| compound | space group | theory | unscreened free-carrier plasma energy ħω_p [eV] | unscreened plasma energy (minimum over polarisation directions) [eV] | lowest plasmon energy [eV] | Q_LSP (−ε′/ε″) at 633 nm | total solar absorptance of an opaque surface [%] | visible transmittance T_vis at a film thickness of 10 nm [%] |
|---|---|---|---|---|---|---|---|---|
| monoclinic Nb2Ti | C2/m, no. 12 | DFT (r2SCAN) | 4.83 | 3.75 | 10.85 | 0.34 | 32 | 21 |